Computed values

We ran harmonic phonons (r2SCAN+U, with PBEsol+U's Born charges) on V2CaO4 in I41/a and found that its ratio of upper to lower edge of the lowest phonon band gap (r2SCAN+U, 1 if no gap) is 1, its r2SCAN+U ZPE is 67.4 meV/atom, its phonon entropy at 298 K calculated with r²SCAN+U is 121.1 J/(mol K) and its harmonic lattice specific heat at T = 298 K at the r²SCAN+U level is 133.7 J/(mol K).
When Ni2K3O4 in Cmcm is calculated with harmonic phonons (r2SCAN+U, with PBEsol+U's Born charges), the ratio of upper to lower edge of the lowest phonon band gap (r2SCAN+U, 1 if no gap) is 1.06, the r2SCAN+U ZPE is 54.9 meV/atom, the phonon entropy at 298 K calculated with r²SCAN+U is 223.2 J/(mol K) and the harmonic lattice specific heat at T = 298 K at the r²SCAN+U level is 183.6 J/(mol K).
We ran r2SCAN+U, harmonic on V2W2O11 in P-1 and found that its ratio of upper to lower edge of the lowest phonon band gap (r2SCAN+U, 1 if no gap) is 1.01, its r2SCAN+U ZPE is 75.6 meV/atom and its phonon entropy at 298 K calculated with r²SCAN+U is 282 J/(mol K).
When Ta2NiZn2O8 in C2/c is calculated with harmonic phonons (r2SCAN+U, with PBEsol+U's Born charges), the ratio of upper to lower edge of the lowest phonon band gap (r2SCAN+U, 1 if no gap) is 1.05, the r2SCAN+U ZPE is 66.0 meV/atom, the phonon entropy at 298 K calculated with r²SCAN+U is 261 J/(mol K) and the harmonic lattice specific heat at T = 298 K at the r²SCAN+U level is 248 J/(mol K).
When NiRb2O2 in I4/mmm is calculated with harmonic phonons (r2SCAN+U, with PBEsol+U's Born charges), the ratio of upper to lower edge of the lowest phonon band gap (r2SCAN+U, 1 if no gap) is 1.07, the r2SCAN+U ZPE is 39.0 meV/atom, the phonon entropy at 298 K calculated with r²SCAN+U is 183.0 J/(mol K) and the harmonic lattice specific heat at T = 298 K at the r²SCAN+U level is 110.0 J/(mol K).
We ran harmonic phonons (r2SCAN+U, with PBEsol+U's Born charges) on LiBeCrP2O8 in P3 and found that its ratio of upper to lower edge of the lowest phonon band gap (r2SCAN+U, 1 if no gap) is 1.05, its r2SCAN+U ZPE is 101.0 meV/atom, its phonon entropy at 298 K calculated with r²SCAN+U is 159 J/(mol K) and its harmonic lattice specific heat at T = 298 K at the r²SCAN+U level is 196 J/(mol K).
We ran harmonic phonons (r2SCAN+U, with PBEsol+U's Born charges) on Mn2Gd2O7 in Fd-3m and found that its ratio of upper to lower edge of the lowest phonon band gap (r2SCAN+U, 1 if no gap) is 1.02, its r2SCAN+U ZPE is 67.8 meV/atom, its phonon entropy at 298 K calculated with r²SCAN+U is 202 J/(mol K) and its harmonic lattice specific heat at T = 298 K at the r²SCAN+U level is 208 J/(mol K).
When MnNiCuO4 in Imma is calculated with harmonic phonons (r2SCAN+U, with PBEsol+U's Born charges), the ratio of upper to lower edge of the lowest phonon band gap (r2SCAN+U, 1 if no gap) is 1.01, the r2SCAN+U ZPE is 69.5 meV/atom, the phonon entropy at 298 K calculated with r²SCAN+U is 121.8 J/(mol K) and the harmonic lattice specific heat at T = 298 K at the r²SCAN+U level is 130.9 J/(mol K).